With r2SCAN meta-GGA, we obtain for rock-salt TiN in Fm-3m a conventional cell volume of 75.84 Å³ and a number of atoms in the cell of 8. Calculations on CsI2Cl in R3m with r2SCAN meta-GGA yield a unit cell volume (hexagonal axes, 12 atoms) of 520.0 Å³. With rev-vdW-DF2, we obtain for SnSSe in Cmc21, #36 a conventional cell volume (Z = 4) of 297.5 Å³ and a volume per atom of 24.79 Å³. Calculations on dicobalt silicate (Co2SiO4) in Pnma, #62 with PBE+D3 (remark: D3 may have made this false) yield a unit cell volume of 291.2 Å³, a number of atoms in the cell of 28 and a volume per atom of 10.40 Å³. Calculations on MoIrAl3 in Fm-3m, #225 with r2SCAN meta-GGA yield a unit cell volume (120 atoms) of 1772 Å³ and a volume per atom of 14.77 Å³. With DFT (PBEsol), we obtain for Sc4CS3 in I4/mmm, #139 a volume of the unit cell of 256.5 Å³, a number of atoms in the cell of 16 and a volume per atom of 16.03 Å³. With HSE06 hybrid DFT, we obtain for ZrSnO4 in I41md a cell volume V of 298.9 Å³ and a number of formula units Z of 4. Calculations on Pb2Al2O5 in Immm, #71 with HSE06 hybrid DFT yield a unit cell volume of 373.8 Å³ and a number of formula units Z of 2. With DFT (PBEsol), we obtain for La2Pd2Sn in Immm, #71 a unit cell volume of 235.0 Å³ and a number of atoms in the cell of 10. Calculations on Sc7Rh2Se2 in Imm2, #44 with PET-OMat-S (machine-learned potential) yield a unit cell volume (22 atoms) of 451.4 Å³ and a volume per atom of 20.52 Å³. Calculations on GeAs4Te7 in P-3m1, #164 with r2SCAN+rVV10 yield a volume of the unit cell of 333.5 Å³ and a number of formula units Z of 1. With r2SCAN meta-GGA, we obtain for BaSrHfSnO6 in F-43m, #216 a unit cell volume of 559.8 Å³ and a number of formula units Z of 4. With DFT (PBE), we obtain for lead(II) tellurite (PbTeO3) in P21/m, #11 a volume of the conventional unit cell (Z = 2) of 189.9 Å³. Calculations on GeCl in P-3m1 with r2SCAN+rVV10 yield a volume of the unit cell (Z = 2) of 111.8 Å³. Calculations on Ra2ZnN2 in I4/mmm, #139 with r2SCAN+rVV10 yield a unit cell volume of 240.0 Å³ and a number of formula units Z of 2. With r2SCAN meta-GGA, we obtain for Zr3Ni3C in Fd-3m a unit cell volume of 1627 Å³, a number of atoms in the cell of 112 and a volume per atom of 14.53 Å³. With r2SCAN+rVV10, we obtain for KNaRuOsO6 in R-3, #148 a unit cell volume (hexagonal axes, Z = 6) of 798.6 Å³. Calculations on Pu5Ru3 in I4/mcm, #140 with DFT (PBE) yield a cell volume V of 686.1 Å³ and a number of atoms in the cell of 32. With r2SCAN meta-GGA, we obtain for TiCrC in R3m, #160 a volume of the conventional unit cell (hexagonal axes, Z = 12) of 412.8 Å³. Calculations on CGe3 in Pmmn, #59 with BEEF-vdW yield a volume of the unit cell of 142.6 Å³ and a number of formula units Z of 2. Calculations on FeNi3P2 in C2/c with r2SCAN meta-GGA yield a volume of the conventional unit cell of 267.2 Å³ and a number of formula units Z of 4. With r2SCAN meta-GGA, we obtain for RuCo2Al3 in P4/mmm, #123 a volume of the conventional unit cell (6 atoms) of 71.99 Å³ and a volume per atom of 12.00 Å³. With SevenNet-l3i5 (machine-learned potential), we obtain for Ba2SrO3 in P-3m1, #164 a unit cell volume (6 atoms) of 123.3 Å³. Calculations on Ba2AlTaO6 in P4/mmm with MACE-MPA-0 (machine-learned potential) yield a unit cell volume (Z = 1) of 133.9 Å³. With r2SCAN meta-GGA, we obtain for YB2C2 in P4/mbm a unit cell volume (Z = 2) of 102.1 Å³. With rev-vdW-DF2, we obtain for Sb5B24O2N22Br6F in P1, #1 a cell volume V of 867.6 Å³ and a number of atoms in the cell of 60. Calculations on HfCuAl in Amm2, #38 with r2SCAN meta-GGA yield a cell volume V of 378.7 Å³ and a number of atoms in the cell of 24. Calculations on Zn2GaGe in Pmma, #51 with MACE-MPA-0 (machine-learned potential) (remark: doubtful: it relaxed to a cell whose proportions differ from the given one's by over 8%) yield a volume of the unit cell of 141.2 Å³, a number of formula units Z of 2 and a volume per atom of 17.65 Å³. Calculations on InAlSbAs in Pmm2, #25 with DFT (PBE) yield a unit cell volume of 118.4 Å³ and a number of atoms in the cell of 4. Calculations on lutetium orthoniobate (LuNbO4) in P2/c, #13 with PET-OMAD-S (machine-learned potential) yield a volume of the unit cell (Z = 2) of 145.7 Å³. Calculations on LiScTe2 in P-3m1, #164 with r2SCAN meta-GGA yield a cell volume V of 104.1 Å³ and a number of formula units Z of 1. Calculations on BiAuO(SO4) in P21/c, #14 with r2SCAN+rVV10 yield a unit cell volume (Z = 4) of 471.4 Å³.